{"formula": "InOY₂Zr", "sg": "P4/mmm", "xc": "r²SCAN", "unit cell volume [Å³]": 103.5, "number of formula units Z": 1}